Simulation summary

| formula | symmetry | theory | result |
|---|---|---|---|
| tetragonal Fe₂YGeSi | I4mm, #107 | r2SCAN | Curie temperature 1080 K; magnetic transition temperature (MFA) 1660 K; T_CW 1660 K; width of the magnon spectrum 693 meV |
| NiRh2Cu | Pmm2 | r2SCAN | Curie temperature 410 K; magnetic transition temperature (MFA) 592 K; T_CW 588 K; width of the magnon spectrum 741 meV |
| AgMg2WO6 | P1 | r2SCAN | Curie temperature 31 K; magnetic transition temperature (MFA) 42 K; T_CW 42 K; width of the magnon spectrum 36 meV; stiffness constant D in the magnon dispersion E = Dq² 82 meV Å²; A_ex 0.29 pJ/m |